First-principles data

compound	space group	functional	remark	energy relative to the P21/c order [meV/atom]
orthorhombic Hf$_2$IrPdSi$_2$ (hafnium iridium palladium silicide)	Pmn2$_1$, orthorhombic	HSE06 hybrid DFT	doubtful: it includes the strain energy of another functional's geometry	11.54